First-principles data

orthorhombic Fe₅Co (Cmmm); GGA-PBEsol; unit cell volume 131.9 Å³; number of atoms in the cell 12; volume per atom 10.99 Å³
Mg3Zn3SeTe5 (P3m1); LDA; volume of the conventional unit cell (12 atoms) 353.1 Å³
orthorhombic CoIn₂ (Fddd); PET-OMat-S (machine-learned potential); conventional cell volume 895.7 Å³; number of formula units Z 16
Y2NiIrZn (Imm2); r²SCAN; cell volume 191.7 Å³; number of atoms in the cell 10
tetragonal HfMnRhRu (P-42m); GGA-PBEsol; volume of the conventional unit cell (Z = 4) 239.4 Å³; volume per atom 14.96 Å³
SnGe4Se5 (C2/m); r²SCAN; unit-cell volume (20 atoms) 465.6 Å³; volume per atom 23.28 Å³
hexagonal Rh₃SbTe₂ (P6₃/mmc); r2SCAN+rVV10; unit cell volume 256.9 Å³; number of formula units Z 2; volume per atom 21.41 Å³
monoclinic Li₂NiTcO₄ (P2/m); r2SCAN+U; unit-cell volume (8 atoms) 73.68 Å³; volume per atom 9.210 Å³